{"compound": "Sn5W8O22", "space_group": "P63/m, No. 176", "method": "hybrid DFT (HSE06)", "volume of the conventional unit cell (70 atoms) [Å³]": 972.3}
{"compound": "AgCu3Ni2Sn2", "space_group": "R3m, No. 160", "method": "DFT (PBE)", "volume of the conventional unit cell (hexagonal axes) [Å³]": 355.6, "number of formula units Z": 3}
{"compound": "cubic BaTiO3", "space_group": "Pm-3m", "method": "DFT (PBEsol)", "volume of the conventional unit cell [Å³]": 62.56, "number of atoms in the cell": 5}
{"compound": "HgTa2O6", "space_group": "P-31m, No. 162", "method": "hybrid DFT (HSE06)", "volume of the conventional unit cell (9 atoms) [Å³]": 118.9}